First-principles data

| crystal | symmetry | theory | remark | bulk over shear modulus | longitudinal sound speed [km/s] | transverse sound speed [km/s] | mean sound speed [km/s] | Debye temperature [K] | minimum lattice thermal conductivity [W/(m K)] |
|---|---|---|---|---|---|---|---|---|---|
| tetragonal La₂Cu₃ZnGe₄ | P4̄m2 | DFT-r2SCAN | metallic, and in good metals electrons carry most of the heat | 1.92 | 4.70 | 2.61 | 2.90 | 327 | 0.79 |
| MgSc2NbN4 | P2/m | DFT-r2SCAN | metallic, and in good metals electrons carry most of the heat | 1.31 | 9.51 | 5.85 | 6.46 | 869 | 2.4 |